Crystal  Space group  Method  Compression modulus [GPa]
SrPdAuGa2  P4/nmm  r2SCAN meta-GGA  83
Y3Mg4Au4  Immm  r2SCAN meta-GGA  73
KY2CuS4  Cmcm  r2SCAN meta-GGA  58
Bi2ZnCrO6  P1  r²SCAN+U  81
La5Co2  C2/c  r2SCAN meta-GGA  36
ordered CsAsTe0.5S0.5Se2  P1  PET-MAD-S 1.6 (machine-learned potential)  13
Ba2HgS3  Pnma  r2SCAN meta-GGA  44
Cd5S4Se  I-4  PET-OMAD-S (machine-learned potential)  58
telluronevskite (Bi3TeSe2)  P-3m1  r²SCAN+rVV10  34
K3ScSb2  Ibam  r²SCAN+rVV10  16
ordered Cd0.5Zn0.5S0.75Te0.25  P3m1  DFT (PBEsol)  58
GdBi (gadolinium monobismuthide)  Fm-3m  r²SCAN+rVV10  58